1. AgBi2O3F (P21/m, no. 11): r2SCAN+rVV10 (remark: without LO-TO splitting) maximum zone-center phonon frequency (no LO-TO splitting) 564 cm^-1
2. SrP7 (P21/c, no. 14): r2SCAN Frohlich constant for electrons 0.433, stabilisation energy of the electron polaron 9.0 meV, electron polaron mass 0.84 m0, ⟨ħω_LO⟩ 21 meV
3. CsRbCd2Sb2 (P4mm): r2SCAN+rVV10 atomic volume 35.1 Å³/atom
4. EuPuF6 (R-3m, no. 166): r2SCAN+U real part of the dielectric constant at a wavelength of 633 nm 1.7, Im(ε) at 633 nm 0.27
5. Zn2SeS (P3m1, no. 156), vacant zinc site (Vac_Zn), Wyckoff position 1a (0, 0, 0): r2SCAN with HSE06 band edges zero-phonon line for electron capture in charge state -1 1.77 eV, relaxation energy E_rel (electron capture, initial charge -1) 0.44 eV, mean energy of the phonons coupled to electron capture by a center of charge -1 21 meV, Huang–Rhys factor (lower bound) for electron capture in the -1 charge state 20.7, classical ΔE_b for nonradiative electron capture at charge -1 1.01 eV, PL band maximum ħω_max for radiative capture of a CBM electron in charge state -1 1.33 eV
6. Al3GaN4 (P-4m2, no. 115): MACE-MPA-0 (machine-learned potential) formation energy from the elements -1.22 eV/atom
7. Zr2ON2 (P1, no. 1): r2SCAN energy above the hull (EAH) 0.0 meV per atom, cohesive energy 7.16 eV/atom, ρ 5.76 g/cm³
8. Ca2(CN2)F2 (P-3m1, no. 164): r2SCAN energy above the hull (EAH) 11 meV per atom, cohesive energy 5.70 eV/atom, ρ 2.66 g/cm³
9. LaVSi3 (P63/mmc, no. 194): r2SCAN + SOC m_orb(V) for M ∥ c -0.011 μB, V orbital magnetic moment (spin quantization axis along a) -0.017 μB
10. C15 LaPt2: r2SCAN average La Bader charge 1.53 e, average Pt Bader charge -0.77 e
11. Hf4NbS10 (C2/m, no. 12), phosphorus-on-sulfur substitution (P_S) (site 3 of 5), 1/30 substitution: r2SCAN+D3(BJ) cell length a 13.31 Å, b-axis lattice constant 3.587 Å, lattice parameter c 13.75 Å, doped-site bond distance d_avg, averaged over the 3 nearest neighbours 2.506 Å, lattice volume change on a per-atom basis 0.748 %
12. MnPd6Ga2 (C2/m, no. 12): r2SCAN 3d-projected electron count per Mn site in the occupied bands 5.4, occupied Mn 3d band center relative to the Fermi level -3.32 eV, 4d-projected electron count per Pd site in the occupied bands 9.3, occupied Pd 4d band center relative to the Fermi level -3.06 eV, 4s-projected electron count per Ga site in the occupied bands 1.2, occupied Ga 4s band center relative to the Fermi level -7.12 eV
13. baddeleyite (zirconium oxide), hydrogen–hydrogen complex (H_i–H_i): PBE0 association energy (energy cost of separating the pair) for H_i[+] + H_i[+] -> (H_i–H_i)[2+] -0.12 eV, association energy (energy cost of separating the pair) for H_i[-] + H_i[+] -> (H_i–H_i)[0] 0.88 eV, association energy (energy cost of separating the pair) for H_i[-] + H_i[-] -> (H_i–H_i)[2-] -0.07 eV
14. YAgS2 (Pnma, no. 62): r2SCAN atomic volume 22.8 Å³/atom
15. (C12H10O4N2)Cl2 (C2, no. 5): r2SCAN+rVV10 elastic stiffness constant C11 27.8 GPa, elastic stiffness constant C12 18.6 GPa, elastic stiffness constant C13 22.2 GPa, elastic stiffness constant C22 25.5 GPa, elastic stiffness constant C23 16.3 GPa, elastic stiffness constant C33 44.3 GPa
16. GdOs2 (P63/mmc): r2SCAN compression modulus 216 GPa
17. CaSnO3 (Pnma): TASK calculated energy difference ΔE_g between the smallest direct and fundamental band gaps in TASK 0.11 eV
18. SnO2-Al2O3-Ga2O3 glass (molar ratio 85.7:9.7:4.6): r2SCAN+rVV10 (remark: a learned potential made the glass) mass density 6.189 g/cm³, E-modulus 142.970 GPa, mean cationic coordination number ⟨CN⟩ 5.683, average distance between bonded atoms 2.028 Å, ΔE_form -1.975 eV/atom
19. K2TlCeBr6 (P21/c, no. 14): r2SCAN+U cerium site moment 1.01 μB
20. K2HgCdBr6 (R3, no. 146): r2SCAN+rVV10 3p-projected electron count per K site in the occupied bands 6.0, potassium 3p band centre (filled states only, valence band top at zero) -12.21 eV, 5d-projected electron count per Hg site in the occupied bands 10, mercury 5d band centre (filled states only, valence band top at zero) -5.69 eV, 4d-projected electron count per Cd site in the occupied bands 10, cadmium 4d band centre (filled states only, valence band top at zero) -7.41 eV
21. BaP2TeO8 (R32, no. 155): r2SCAN V_zz at the Ba nucleus 11.8 ×10²¹ V/m², η_Q(Ba) 0.00, absolute value of the nuclear quadrupole coupling constant of barium 67.3 MHz, maximum barium nuclear quadrupole resonance (NQR) frequency 33.6 MHz, V_zz at the P nucleus -2.50 ×10²¹ V/m², η_Q(P) 0.00
22. amorphous Ge20Se59Te21: r2SCAN+rVV10 (remark: a learned potential made the glass) mass density 4.59 g/cm³
23. Ba9Nb10O30 (P-1, no. 2): r2SCAN elastic stiffness constant C11 335 GPa, elastic stiffness constant C12 126 GPa, elastic stiffness constant C13 104 GPa, elastic stiffness constant C22 334 GPa, elastic stiffness constant C23 104 GPa, elastic stiffness constant C33 354 GPa
24. La2SeF2Cl2 (R-3m): HSE06+D3(BJ) m_e* 0.57 m0